Simulation summary

## cubic K2NaCrH6 [Fm-3m]
r²SCAN results
highest H NQR frequency: 0.038 MHz

## trigonal RbLiTiI6 [P312]
r²SCAN+rVV10 results
highest I NQR frequency: 155 MHz

## triclinic CrPd6Pt2 [P-1]
r²SCAN results
highest Cr NQR frequency: 1.03 MHz